Simulation summary

Task: estimate the r2SCAN + spin-orbit coupling result for monoclinic AgCrO3F [C2/m].
Answer: bandgap (r2SCAN, SOC included) 1.63 eV

Q: What does r2SCAN + spin-orbit coupling give for triclinic C8H16N2O3 [P-1]?
A: The bandgap (r2SCAN, SOC included) is 5.03 eV.